Calculated properties

Crystal, Space group, Functional, Shortest distance from Cl to its first shell of neighbours [Å], Longest distance from Cl to its first shell of neighbours [Å]
FrAgSnCl2F4, C2, DFT-HSE06, 2.444, 2.637